At the MACE-MPA-0 (machine-learned potential) level, PdPtAg10 (space group C2/m) shows an E_f of -0.02 eV atom⁻¹.
At the LDA level, Au2SiSe3 (space group Cc) shows an E_f of -0.12 eV atom⁻¹.